formula	symmetry	theory	conventional cell volume [Å³]	number of atoms in the cell	volume per atom [Å³]
TiNbN2	P4/mmm	rVV10	41.94	4	10.49